DFT results

DFT-r2SCAN predicts that Tm2NiSn6 in Cmmm has a wavelength of the reflectance dip of 460 nm and a R_min at the reflectivity dip of 54 %.
DFT-r2SCAN gives hexagonal BiSc₄N₂S in P-6m2 a L* value of 76, an a* value of 3, a CIELAB b* of 17 and a CIE 1976 a,b chroma of 17.
DFT-r2SCAN gives a neutral missing Ir atom (v_Ir) in half-Heusler TaIrSn (Ir-rich limit) a formation energy E_f of 5.1 eV.
HSE06 with spin–orbit coupling gives electrons as charge carriers in orthorhombic palladium disulfide in Pbca a highest power factor normalised by the relaxation time at 300 K with a Seebeck coefficient of magnitude no less than 100 microvolts per K of 14 ×10¹⁰ W/(m K² s).
r2SCAN+rVV10 gives trigonal Sr₃Te₂S in P-3m1 (600 K) a grain-interior phonon thermal conductivity parallel to a at 100 nm grain size of 1.5 W/m-K, a grain-interior phonon thermal conductivity parallel to b at 100 nm grain size of 1.5 W/m-K and a c-axis lattice thermal conductivity of a single 100 nm grain of 1.7 W/m-K.
DFT-r2SCAN predicts that BaAgGe in P-6m2 has a ΔE_f of -0.4 eV/atom.
DFT-HSE06 predicts that CuSnBi in F-43m (remark: without LO-TO splitting) has a highest phonon wavenumber at q = 0 (without LO–TO splitting) of 107 cm⁻¹.
DFT-r2SCAN gives cubic tetracalcium trialuminate in I-43m (600 K) a 50% thermal conductivity accumulation frequency of 59 cm⁻¹ and a 90% thermal conductivity accumulation frequency of 311 cm⁻¹.
DFT-HSE06 gives the Al(2p3/2) photoemission peak of monoclinic ordered In₀.₂₅Al₀.₇₅N in Cm a binding energy E_B (E_VBM = 0) of 71.40 eV.
DFT-r2SCAN predicts that tetragonal Pd₅AgAs (palladium silver arsenide) in P4/mmm has a net magnetization of 0.0 μB per atom.
r2SCAN+rVV10 gives Bi3SbTe6 in P21/m a static dielectric constant κ of 60.
r2SCAN+U predicts that triclinic TlPu₃O₉ (thallium plutonium oxide) in P-1 has a computed E_gap of 1.1 eV.
PBEsol+U predicts that cubic CaCu₃O₄ (calcium copper oxide) in Pm-3n has a clamped-ion dielectric permittivity ε(∞) of 10.4, an ionic contribution to the dielectric constant of 4.07, a refraction index of 3.23, a birefringence Δn of 0.000, a normal-incidence reflectivity from ε_∞ of 0.278 and an electronic part of the polarisability (α_el) of 15.5 Å³ per formula unit.
DFT-r2SCAN predicts that tetragonal intermetallic SrMg₂Pb₂ in I4/mmm has a bulk modulus B_0 of 33 GPa.
r2SCAN+rVV10 predicts that (NO2)W2F13 in P-1 has a G-modulus of 10 GPa and a modulus of elasticity in tension of 25 GPa.
DFT-r2SCAN predicts that a neutral missing La atom (v_La) in tetragonal Ba₂LaNbO₆ (barium lanthanum niobium oxide) in I4/m (40 atoms per supercell, pure elements as reference) (remark: doubtful: it includes the strain energy of another functional's geometry) has a formation energy E_f of 12.4 eV.